Simulation summary

Q: What does r2SCAN+U give for orthorhombic MgVSiO4 in Pnma, no. 62?
A: The highest magnetic moment on any atom is 2.24 μB, the magnetisation μ_0M is 0.00 T and the energy of the lowest non-ferromagnetic order relative to the ferromagnetic state is -112 meV per magnetic atom.

Q: What does r²SCAN give for tetragonal NbPd14Au in P4/mmm, no. 123?
A: The resistivity–mean free path product along the worst axis is 15.3 ×10⁻¹⁶ Ω m².